{"compound": "RbUTaO6", "space_group": "Imma", "method": "r2SCAN", "r2SCAN band gap without spin-orbit coupling [eV]": 2.03}
{"compound": "Ca2InGaS5", "space_group": "Cmc21", "method": "r2SCAN", "r2SCAN band gap without spin-orbit coupling [eV]": 2.30}
{"compound": "Y3O3Se", "space_group": "R-3", "method": "r2SCAN", "r2SCAN band gap without spin-orbit coupling [eV]": 0.67}
{"compound": "Rb2Na2CdP2", "space_group": "R-3m", "method": "r2SCAN", "r2SCAN band gap without spin-orbit coupling [eV]": 1.13}
{"compound": "Na2InAlTe4", "space_group": "I-4", "method": "r2SCAN", "r2SCAN band gap without spin-orbit coupling [eV]": 2.24}
{"compound": "Pb4CdTe5", "space_group": "I4/mmm", "method": "r2SCAN", "r2SCAN band gap without spin-orbit coupling [eV]": 0.47}
{"compound": "Rb2W2O3(O2)4·3H2O", "space_group": "P-1", "method": "r2SCAN", "r2SCAN band gap without spin-orbit coupling [eV]": 3.54}